Simulation summary

compound, symmetry, method, cell volume V (Z = 4) [Å³]
strontium zinc hafnium selenide Sr2ZnHfSe5, #36, r2SCAN+rVV10, 913.0